Calculated properties

- CsCl-type CsBr: r2SCAN+rVV10 ΔEf -2.1 eV/atom; vs experiment: formation enthalpy -395 kJ/mol (298 K)
- Ba6Ge2O [P2_1/c]: DFT-r2SCAN ΔEf -1.0 eV/atom
- C13H22N2O [P-1]: r2SCAN+rVV10 ΔEf -0.2 eV/atom
- Ti2AgAl3 [R-3m]: SevenNet-0 (machine-learned potential) ΔEf -0.3 eV/atom
- Zr4Zn3AgIn4 [Imm2]: DFT-r2SCAN ΔEf -0.3 eV/atom
- PdNi4Ag [F-43m]: DFT-r2SCAN (remark: doubtful: a missing or small moment may come from starting with too little spin, or none) ΔEf 0.1 eV/atom
- LaRh2Bi [R-3m]: DFT-r2SCAN ΔEf -0.6 eV/atom
- FrF3 [P2_12_12_1]: DFT-r2SCAN ΔEf -1.5 eV/atom